- CrP2O7 (P-1, no. 2): r2SCAN+U hole mass (along a) 2.8 m_e